First-principles data

Within HSE06 hybrid DFT, Pd1 Sb3 Ti2 (P-4m2) is found to have a unit cell volume (6 atoms) of 120.0 Å³.
As5 S1 Th3 (Pmmn) was studied in r2SCAN meta-GGA, where its unit cell volume (Z = 2) equals 431.5 Å³.